formula, space group, system, expt., method, result
hexagonal IrRu3Y2, P6_3/mmc, -, -, r²SCAN, CIELAB lightness 84; redness (a*) 0.00; colour coordinate b* 3; chroma C* 3
AlFe2, -, "thin (0001)-oriented layer, ≈10-Å-thick layer, film plane {111} in the underlying cubic frame, outermost Fe exchanged for Co", -, r²SCAN, calculated energy band gap 0.00 eV
orthorhombic YGe(010)/cubic SrTl(110) junction, -, -, -, r2SCAN+rVV10, ideal work of separation (W_sep) 1.39 J/m^2; shortest interatomic distance across the interface 2.71 Å; contact potential difference (CPD) 1.22 eV
monoclinic Ru2O5, C2/c, "S_O center (site 2 of 3), substituted fraction x = 1/20", -, PBEsol, mean density of states in a window of roughly ±0.4 eV centred on EF 0.638 states/eV per atom
Sr2InBi2, Cmc21, -, -, r2SCAN+rVV10, interband contribution to ε2 at 0.5 eV 3.0; interband contribution to ε2 at 0.75 eV 5.2; interband contribution to ε2 at 1 eV 6.8; interband contribution to ε2 at 1.25 eV 6.3; interband contribution to ε2 at 1.5 eV 6.2; interband contribution to ε2 at 2 eV 15
tetragonal DyCsS4, P4/nbm, "Br_S center, in the growth limit that most favours this defect", -, r2SCAN+rVV10 with HSE06 band edges, formation energy for EF in the middle of the band gap 1.82 eV
hodgkinsonite (Zn2MnSiO6H2), -, -, "refractive index 1.742 (hodgkinsonite, at 589 nm)", r2SCAN+U shifted to the HSE06 gap, index of refraction at 589 nm for light polarized 36° from the c-axis 1.73; index of refraction along b at a wavelength of 589 nm 1.74; principal refractive index at 589 nm (42° from a) 1.74
tetragonal V2N, P4_2/mnm, -, -, rev-vdW-DF2, mean density of states in a window of roughly ±0.2 eV centred on EF 0.902 states/eV per atom